Simulation summary

Within r2SCAN, UIrPN [P4/nmm, no. 129] is found to have a cell volume V of 122.7 Å³ and a number of atoms in the cell of 8.

SnHgSeTe [R3m, no. 160] was studied in LDA, where its unit cell volume (hexagonal axes, Z = 3) equals 316.4 Å³.

intermetallic Ti2Co2Cu [Immm, no. 71] was studied in HSE12s, where its unit-cell volume equals 131.7 Å³ and its number of atoms in the cell equals 10.

Within vdW-DF3-opt1, CrSnGe [I4mm] is found to have a unit cell volume (6 atoms) of 97.30 Å³.

Within r²SCAN+rVV10, Mn3GeS4 [I4/mmm, no. 139] is found to have a unit cell volume (Z = 2) of 281.0 Å³.

intermetallic Pt2AuCu [P4/mmm, no. 123] was studied in r²SCAN+D3(BJ), where its cell volume V equals 58.59 Å³ and its number of formula units Z equals 1.

Within OFR2, D1a WNi4 is found to have a conventional cell volume (10 atoms) of 112.8 Å³ and a volume per atom of 11.28 Å³.

Within r2SCAN, PdAs2O6 [P-31m, no. 162] is found to have a volume of the conventional unit cell of 95.22 Å³ and a number of atoms in the cell of 9.

Within HSE06, Tl2Si2O5 [Fm-3m, no. 225] is found to have a cell volume of 3067 Å³ and a number of atoms in the cell of 144.

Within LDA, ordered Mg0.5Zn0.5InSiN3 [P1, no. 1] is found to have a unit cell volume of 140.5 Å³ and a number of atoms in the cell of 12.

Within r²SCAN-L, InAl3N2As2 [P3m1] is found to have a unit cell volume (8 atoms) of 139.6 Å³.

t-ZrO2 was studied in PBE, where its unit cell volume equals 69.27 Å³, its number of atoms in the cell equals 6 and its volume per atom equals 11.54 Å³.

ordered Sn0.5Ge0.5 [F-43m, no. 216] was studied in rev-vdW-DF2, where its conventional cell volume (8 atoms) equals 243.4 Å³.

Within PBEsol, sodium lanthanum hafnium oxide (NaLaHf2O6) [P4/mmm, no. 123] is found to have a unit-cell volume (10 atoms) of 135.3 Å³.

Within optB88-vdW, Zn5Se2Te3 [R3m, no. 160] is found to have a conventional cell volume (hexagonal axes) of 807.7 Å³ and a number of formula units Z of 3.

orthorhombic SiS2 [Ibam, no. 72] was studied in PET-OMAD-S+D3(BJ) (machine-learned potential), where its conventional cell volume (Z = 4) equals 266.1 Å³.

intermetallic Ti2Re [P-3m1, no. 164] was studied in PBE, where its volume of the unit cell equals 47.28 Å³, its number of atoms in the cell equals 3 and its volume per atom equals 15.76 Å³.

beryllium copper sulfide (BeCu3S4) [P-43m, no. 215] was studied in r2SCAN, where its conventional cell volume equals 132.0 Å³ and its number of formula units Z equals 1.

Within LDA, intermetallic Nb3Mo3RhAl [Pmm2, no. 25] is found to have a unit-cell volume of 124.4 Å³ and a number of atoms in the cell of 8.

Within MACE-MPA-0 (machine-learned potential), tungsten chromium silicide (W2Cr3Si) [Amm2, no. 38] is found to have a unit-cell volume (Z = 2) of 157.9 Å³ and a volume per atom of 13.15 Å³.

Within r2SCAN, La3Mg4 [I4/mmm] is found to have a unit cell volume of 411.7 Å³ and a number of atoms in the cell of 14.

Within PET-OMat-S (machine-learned potential), HfScLiCuSn4 [Pmm2, no. 25] is found to have a conventional cell volume (8 atoms) of 165.2 Å³.

barium bismuth cobalt oxide (Ba2BiCoO5) [Pma2, no. 28] was studied in r²SCAN+U, where its unit-cell volume (36 atoms) equals 598.3 Å³.

Within r2SCAN, potassium manganese oxide (KMn3O6) [Cm, no. 8] is found to have a unit cell volume of 279.6 Å³ and a number of atoms in the cell of 20.

ruthenium osmium germanide (RuOsGe3) [Pbcn, no. 60] was studied in r²SCAN+rVV10, where its unit cell volume equals 606.4 Å³ and its number of atoms in the cell equals 40.

Within LDA, MnSSe [P2/m, no. 10] is found to have a unit cell volume (6 atoms) of 101.7 Å³.

VO2F [Cmcm, no. 63] was studied in r²SCAN+rVV10, where its unit cell volume equals 185.4 Å³, its number of atoms in the cell equals 16 and its volume per atom equals 11.59 Å³.

Within r²SCAN-L, beryllium cadmium selenide (BeCd3Se4) [P-43m, no. 215] is found to have a cell volume V of 205.9 Å³ and a number of formula units Z of 1.

Within LDA, Mg2HgZn3S6 [P3m1] is found to have a cell volume V of 251.9 Å³ and a number of atoms in the cell of 12.

Within r²SCAN+rVV10, Au4PCl [R-3m, no. 166] is found to have a unit cell volume (hexagonal axes, 36 atoms) of 875.2 Å³.

Within r²SCAN+rVV10, CaSO4 [P41212] is found to have a volume of the unit cell of 300.5 Å³, a number of formula units Z of 4 and a volume per atom of 12.52 Å³.

NbVO5 [P4/n] was studied in r2SCAN, where its volume of the unit cell equals 184.4 Å³ and its number of formula units Z equals 2.